Simulation summary

Compound	Symmetry	System	observed	Theory	Result
GaInCu₂S₄	I-4	-	-	r²SCAN	single-axis rms displacement u_rms (Cu, 298 K) 0.124 Å; single-axis rms displacement u_rms (In, 298 K) 0.099 Å; single-axis rms displacement u_rms (Ga, 298 K) 0.093 Å; single-axis rms displacement u_rms (S, 298 K) 0.093 Å
PtNiF₆	R-3	-	saturation moment per atom 0.136 μB (LiSbF6 type, 4.2 K, magnetization vs 1/H)	HISS	net magnetic moment μ 0.25 μB/atom
InCsP₂O₇	P2₁/c	-	-	r²SCAN	electric field gradient Vzz at Cs -7.10 ×10²¹ V/m²; (Vxx − Vyy)/Vzz at the Cs site 0.70; Cs NQCC (absolute value) 0.589 MHz; frequency of the uppermost Cs NQR line 0.120 MHz; electric field gradient Vzz at In -2.40 ×10²¹ V/m²; (Vxx − Vyy)/Vzz at the In site 0.59
La₀.₂₃₈Nd₀.₇₆₂AlO₃	Pm-3m	disordered solid solution	-	r²SCAN	average first-neighbour La–O interatomic distance 2.67 Å; average first-neighbour Nd–O interatomic distance 2.66 Å
LuSi deposited on Si(110), with segregated Sb	-	-	-	r²SCAN	γ_int 0.99 J m⁻²
FeCsIO₆	P312	-	-	r²SCAN	O NQCC (absolute value) 7.98 MHz; frequency of the uppermost O NQR line 2.33 MHz
GaCo₃	Immm	-	-	r²SCAN	average Bader volume per Co atom 11.4 Å3; average Bader volume per Ga atom 11.8 Å3
Al₅P₂Sb₃	Imm2	neutral vacant antimony site (VSb) (site 1 of 2), cell size N_atoms = 30	-	B3LYP	calculated maximum gap around the Fermi energy 0.803 eV; calculated energy gap between occupied and unoccupied states 0.803 eV; total spin magnetic moment of the cell 0.999 Bohr magnetons; largest local magnetic moment (spin contribution) 0.149 Bohr magnetons